Computed values

## Ga5In (P4/mmm, No. 123)
r²SCAN results
colour CIELAB (L*): 97
colour CIELAB (a*): 0.00
colour CIELAB (b*): 0.00
colour CIELAB (C*): 0.00

## Sc2MgIn9 (P4/mmm)
r²SCAN results
colour CIELAB (L*): 89
colour CIELAB (a*): 0.00
colour CIELAB (b*): 5
colour CIELAB (C*): 5

## Bi2Sc2K2Se (I4/mmm, No. 139)
r2SCAN+rVV10 results
colour CIELAB (L*): 69
colour CIELAB (a*): -4
colour CIELAB (b*): -1
colour CIELAB (C*): 4

## PtCa2Ge2 (P4/mbm, No. 127)
r²SCAN results
colour CIELAB (L*): 72
colour CIELAB (a*): -3
colour CIELAB (b*): -2
colour CIELAB (C*): 4